DFT-r2SCAN predicts that Tl₂Ca₂N in P3̄m1 has a unit cell volume of 118.1 Å³ and a number of formula units Z of 1. DFT (LDA) gives beta-HgS a unit cell volume of 196.1 Å³ and a number of formula units Z of 4. DFT (LDA) gives IrOsSrSe₆ in P312 a unit cell volume of 201.4 Å³ and a number of atoms in the cell of 9. r2SCAN+U gives CrRb₂CsF₆ in P1̄ a unit cell volume of 195.5 Å³ and a number of formula units Z of 1. DFT-PBEsol predicts that Rh₆Zr₅Sc in Cmmm has a unit cell volume of 410.0 Å³ and a number of atoms in the cell of 24. DFT-PBEsol predicts that Ga₂CuPdLa in P4/nmm has a unit cell volume (Z = 2) of 185.8 Å³. DFT-PBEsol predicts that Li₂RbAs in R3̄m has a unit cell volume (hexagonal axes) of 298.5 Å³, a number of atoms in the cell of 12 and a volume per atom of 24.88 Å³. DFT-r2SCAN predicts that SrGa₂O₇B₂ in Cm has a unit cell volume of 364.8 Å³ and a number of formula units Z of 2.